[r2SCAN+rVV10] Sr2CaSe3 (Immm): vibrational free energy (50 K) = 24 meV/atom, vibrational free energy (100 K) = 19 meV/atom, vibrational free energy (200 K) = -4 meV/atom, vibrational free energy (298 K) = -39 meV/atom, vibrational free energy (600 K) = -189 meV/atom, vibrational free energy (1000 K) = -447 meV/atom
[r2SCAN meta-GGA] Rh3Ni2La (P6/mmm, #191): plasma frequency = 4.67 eV, rms Fermi velocity = 3.79 ×10⁵ m/s, resistivity times mean free path = 9.24 ×10⁻¹⁶ Ω m², lowest plasma frequency = 4.33 eV, highest plasma frequency = 4.84 eV, resistivity times mean free path along best axis = 9.06 ×10⁻¹⁶ Ω m²
[r2SCAN meta-GGA] Ge2Sb (R-3m, #166): volume = 28.2 Å³/atom
[HSE06 hybrid DFT] K2NaCrF6 (Fm-3m): computed least direct gap = 5.89 eV